PtS2 (space group P-3m1), sheet, 1 layer | PBE+D3(BJ) | cleavage energy Ecl 0.58 J/m^2
vacancy-ordered double perovskite Rb2PtCl6 (space group Fm-3m) | DFT (PBEsol) | min. optical phonon freq. at Γ (imag. as negative) 48.66 cm-1
In4Te4SeS (space group P3m1) | r2SCAN+rVV10 (remark: or more) | hole effective mass in the heaviest direction 50 mₑ
KTbSe4 (space group P4/nbm) | DFT (PBE) | formation energy from the elements -1.17 eV/atom
InGaSe2 (space group P3m1), atomically thin sheet, 3 layers | DFT-LDA | cleavage energy Ecl 0.16 J/m^2
NbBr4 (space group C2/m) | HSE06 hybrid DFT | calculated E_gap 1.79 eV
CsCdSb (space group P213) | r2SCAN meta-GGA | crystal density 5.05 g/cm^3 | cohesive energy 1.91 eV/atom
pyrite-type MgTe2 (space group Pa-3) | r2SCAN meta-GGA | hole mobility at p = 10¹⁹ cm⁻³ and 300 K (AMSET) 52 cm2/V·s